## monoclinic Zn$_{2}$Ag$_{8}$Ca (C2/m, monoclinic)
r²SCAN results
interband ε$_{2}$ at 3 eV: 4.1
interband ε$_{2}$ at 5 eV: 3.4

## MnCu5 (Cmmm)
GGA-PBEsol results
lowest zone-centre optic mode frequency (negative when imaginary): 155.5 cm-1

## a-Si$_{0.39}$La$_{0.31}$Zr$_{0.3}$O$_{1.845}$
r2SCAN+rVV10 results
remark: a learned potential made the glass
clamped-ion relative permittivity: 3.52
static dielectric constant κ: 15.4

## ZrGeSe3S (Cmc21)
r2SCAN+rVV10 results
energy above the convex hull: 52 meV per atom
cohesion energy: 4.48 eV atom⁻¹
density: 4.99 g/cm^3

## tetragonal Pt$_{3}$PrB (P4mm, tetragonal), n-type conduction
r2SCAN with spin–orbit coupling results
remark: The undoped crystal's own electrons and holes change the coefficient by 10 μV/K or more up to 10²⁰ per cm³ at 300 K, up to 10²¹ at 600 K and up to 10²¹ at 900 K, and the second set's often at heavier doping and lower temperature too. Those values hang on the overlap, and on giving electrons and holes the same relaxation time. r2SCAN can close a real gap. In the DFT code and without spin-orbit coupling, HSE06 gives these bands no gap
thermopower S with 1e+18 carriers/cm³ at 900 K: -4 μV/K
thermopower S with 1e+19 carriers/cm³ at 900 K: -4 μV/K
thermopower S with 1e+20 carriers/cm³ at 900 K: -5 μV/K
thermopower S with 1e+21 carriers/cm³ at 900 K: -8 μV/K

## Pmn21 Ag3PSe4(010) on Pmn21 Cu2HgSiSe4(010)
r2SCAN+rVV10 results
ideal work of separation: 0.60 J m⁻²
shortest film–substrate distance: 2.42 Å
potential step due to the interface dipole: 0.15 eV

## tetragonal SnSc$_{2}$ (P4/nmm, tetragonal)
HSE03 results
density of states within about 0.2 eV of the Fermi energy: 0.381 states/eV per atom

## NaBaLaBr6 (P3)
WC results
average volume per atom: 30 Å^3/atom

## tetragonal ScSr$_{2}$O$_{3}$Cl (P4/nmm, tetragonal), compare: mixture
RPBE results
GGA-RPBE atomic volume: 18.22 Å^3/atom
formation energy computed using the RPBE functional: -2.859 eV atom⁻¹

## orthorhombic Al$_{2}$KGeAs (Pnma, orthorhombic)
r2SCAN+rVV10 results
enthalpy of formation: -0.4 eV atom⁻¹

## Ba3Ir2O7 (I4/mmm)
r²SCAN results
elastic constant C$_{11}$: 245 GPa
elastic constant C$_{12}$: 131 GPa
elastic constant C$_{13}$: 74.8 GPa
elastic constant C$_{33}$: 224 GPa
elastic constant C$_{44}$: 50.5 GPa
elastic constant C$_{66}$: 69.2 GPa

## orthorhombic Ga$_{2}$InBa$_{6}$ (Immm, orthorhombic)
r²SCAN results
enthalpy of formation: -0.3 eV atom⁻¹

## triclinic C$_{14}$H$_{14}$ClN$_{3}$O (P-1, triclinic)
r2SCAN+rVV10 results
principal EFG component V$_{zz}$ at the O site: 14.5 ×10²¹ V/m²
oxygen electric field gradient (EFG) asymmetry parameter: 0.68
unsigned quadrupole coupling constant (QCC) of O: 8.98 MHz
highest O NQR frequency: 2.50 MHz
principal EFG component V$_{zz}$ at the Cl site: -4.09 ×10²¹ V/m²
chlorine electric field gradient (EFG) asymmetry parameter: 0.68

## half-Heusler CoMnTe
GGA-PBEsol results
magnetization M: 1.3 μB/atom

## trigonal VTaHfN$_{3}$ (P3m1, trigonal), on the lattice of HfTaNbN3
r²SCAN results
density of states within about 0.2 eV of the Fermi energy: 0.613 states/eV per atom

## YScZr2Sb2 (I4mm)
r²SCAN results
principal EFG component V$_{zz}$ at the Y site: -4.50 ×10²¹ V/m²
yttrium electric field gradient (EFG) asymmetry parameter: 0.00
principal EFG component V$_{zz}$ at the Sc site: -2.48 ×10²¹ V/m²
scandium electric field gradient (EFG) asymmetry parameter: 0.00
unsigned quadrupole coupling constant (QCC) of Sc: 13.2 MHz
highest Sc NQR frequency: 2.83 MHz

## cubic TiCoSr$_{2}$O$_{6}$ (Fm-3m, cubic)
r2SCAN+U and HSE06 results
electronic dielectric constant: 6.82
ionic dielectric constant: 50.8
refractive index (RI): 2.61
optical birefringence: 0.000
below-gap reflectance: 0.199
electronic polarizability volume: 17.7 Å³ per formula unit

## triclinic C$_{6}$H$_{9}$ClCuN$_{2}$O$_{4}$ (P-1, triclinic)
HSE results
calculated bandgap energy: 3.7 eV

## orthorhombic Ni$_{4}$La$_{3}$Sb$_{4}$ (Immm, orthorhombic)
r²SCAN results
plasma energy: 2.26 eV
v$_{F}$,rms: 3.20 ×10⁵ m/s
ρλ: 33.0 ×10⁻¹⁶ Ω m²
lowest Drude plasma frequency: 1.26 eV
maximum plasma frequency: 2.65 eV
best-axis ρλ: 24.6 ×10⁻¹⁶ Ω m²

## trigonal Zn$_{2}$Au$_{2}$YMg (P-3m1, trigonal)
PET-OMAD-S (machine-learned potential) results
B$_{0}$: 88 GPa

## rhombohedral Ga$_{2}$Ag$_{15}$Ba$_{2}$ (R-3m, rhombohedral)
r²SCAN results
average volume per atom: 21 Å^3/atom

## rhombohedral Al$_{2}$Ga$_{3}$P$_{2}$Sb$_{3}$ (R3m, rhombohedral), -0.5% biaxial strain in the (0001) plane
GGA-PBEsol results
remark: without LO-TO splitting
highest phonon wavenumber at q = 0 (without LO–TO splitting): 375 cm-1

## Na3AlH6 (P21/c), (010) surface, ending in H over H, from the bulk band edges
HSE results
conduction band minimum below the vacuum level: 1.7 eV

## tetragonal Zn$_{2}$AgPt (P4/mmm, tetragonal)
r²SCAN results
interband ε$_{2}$ at 3 eV: 11
interband ε$_{2}$ at 5 eV: 6.2